boron carbide (Cm, No. 8) by r2SCAN => maximum Pockels coefficient r_max 0.23 pm/V, largest product of the cubed refractive index and the Pockels coefficient 4.11 pm/V, largest electro-optic n³r normalised to the permittivity along the field 0.56 pm/V
V₂SnCaO₈ (C2/m, No. 12), at 600 K by r2SCAN => frequency at which the normalised accumulated lattice thermal conductivity reaches 50% 62 1/cm, frequency at which the normalised accumulated lattice thermal conductivity reaches 90% 310 1/cm
C15 Fe₂Zr (Fd-3m, No. 227) by r2SCAN => density of states at the Fermi energy 0.60 per eV per atom
Rb3(CO3)F (R-3c) by r2SCAN + SOC => valence-band spin-splitting energy 0.00 meV, valence-band spin-splitting coefficient α 0.00 eV Å, conduction-band spin splitting 0.00 meV, conduction-band spin-splitting coefficient α 0.00 eV Å
chalcopyrite cadmium germanium arsenide, +3% uniaxial strain along [110] by r2SCAN => length of lattice vector a 6.071 Å, unit-cell edge length c 11.09 Å, calculated density 5.443 g cm⁻³, mean NN distance 2.496 Å, minimum first-shell coordination distance d_min of As 2.445 Å, longest As–neighbour distance in the first coordination sphere 2.682 Å; vs lab value: unstrained CdGeAs2 (I-42d): density 5.6 g/cm³ (crystalline state); unstrained CdGeAs2 (tetragonal, I-42d): a = 5.943, c = 11.217 Å
orthorhombic cobalt ditelluride (Pnnm, No. 58) by HSE06 => calculated single-spin-channel band gap 1.36 eV
C₁₄H₁₄CdN₄O₄ (Iba2, No. 45) by HSE06 => calculated E_g (direct) 3.92 eV, bandgap calculated with spin–orbit coupling (SOC) 3.90 eV
SnCuPtPd (F-43m, No. 216) by r2SCAN => n(Pd 4d) per atom summed over filled states 9.4, occupied Pd 4d band center relative to the Fermi level -3.34 eV, n(Pt 5d) per atom summed over filled states 9.2, occupied Pt 5d band center relative to the Fermi level -3.64 eV, n(Cu 3d) per atom summed over filled states 9.8, occupied Cu 3d band center relative to the Fermi level -2.60 eV
MgCoMn₂ (F-43m, No. 216) by MVS (remark: not the ground state) => net spin moment 2.07 Bohr magnetons per atom
Si₂SeS₃ (C2, No. 5) by PBEsol => bulk modulus 26 GPa
Rh₂HfMg (P4/mmm, No. 123) by r2SCAN => modulus of the hafnium nuclear quadrupole coupling e²Qq/h 261 MHz, Hf NQR frequency ν_NQR (highest line) 55.9 MHz, principal component of the electric field gradient at the rhodium site -6.47 ×10²¹ V/m², asymmetry parameter η of the Rh EFG tensor 0.19
In6AlPSb6 (P1), Pb substituting for In (site 3 of 3), 1 in 12 by MS-B86bl => calculated highest occupied to lowest unoccupied eigenvalue gap 0.000 eV
R-3m Bi₂GeTe₄ (0001) on Pnma MoO₃ (100) by r2SCAN+rVV10 => interfacial work of separation 0.245 J/m2, minimum interfacial distance 3.27 Å, interface dipole -1.24 eV
GaMgNiRu (F-43m, No. 216) by LAK => formation energy from the elements -0.29 eV per atom
Ca3Si2P4 (P21/c) by r2SCAN => root mean square displacement (RMSD) of Ca along the crystallographic a axis at 298 K 0.095 Å, rms displacement u_rms of Ca along [010] at T = 298 K 0.095 Å, √⟨u_c²⟩ of Ca at 298 K 0.096 Å, root mean square displacement (RMSD) of Si along the crystallographic a axis at 298 K 0.081 Å, rms displacement u_rms of Si along [010] at T = 298 K 0.078 Å, √⟨u_c²⟩ of Si at 298 K 0.077 Å
SrSiP₂ (I-42d, No. 122) by r2SCAN (remark: signs depend on the cell's orientation) => ionic part of the EO coefficient r63 -1.69 pm/V, ionic part of the EO coefficient r41 -0.35 pm/V
wolframite-type magnesium tungsten oxide (P2/c, No. 13), +0.8% biaxial strain in the (001) plane by r2SCAN => longest Mg–neighbour distance in the first coordination sphere 2.184 Å, out-of-plane strain normal to (001) -0.529 %
Fe2Rh5Ge (Pbam), (010) surface by r2SCAN => electron work function 4.59 eV
Ag₂B₂SeS₃ (C2, No. 5), fluorine-for-selenium substitution by r2SCAN with HSE06 band edges => trap level E_t − E_v (+1/0) 1.46 eV, trap depth E_c − E_t (+1/0) 1.29 eV, trap level E_t − E_v (0/-1) 1.67 eV, trap depth E_c − E_t (0/-1) 1.08 eV
Sn₂La₂Sr (P4/mbm, No. 127) by r2SCAN => Sr 4d projected DOS at the Fermi level (states/eV per Sr atom) 0.29, La 5d projected DOS at the Fermi level (states/eV per La atom) 0.66, La 4f projected DOS at the Fermi level (states/eV per La atom) 0.054, Sn 5s projected DOS at the Fermi level (states/eV per Sn atom) 0.009, Sn 5p projected DOS at the Fermi level (states/eV per Sn atom) 0.14
Np₃CaRb₄O₁₂ (Im-3m, No. 229) by r2SCAN+U => principal component of the electric field gradient at the rubidium site 2.40 ×10²¹ V/m², asymmetry parameter η of the Rb EFG tensor 0.00, modulus of the rubidium nuclear quadrupole coupling e²Qq/h 7.73 MHz, Rb NQR frequency ν_NQR (highest line) 3.87 MHz, principal component of the electric field gradient at the calcium site 0.00 ×10²¹ V/m²
Ga₂Mg₃P₄ (C2/c, No. 15), at 6 GPa by GW (G0W0@HSE06) => calculated E_gap 1.40 eV
CoMoW (Fddd, No. 70) by r2SCAN => avg. Im ε_inter for λ from 800 to 2500 nm 56
pentaerythritol (C₅H₁₂O₄) by r2SCAN+D3(BJ) => harmonic average of the effective mass of holes over crystal directions 3.058 mₑ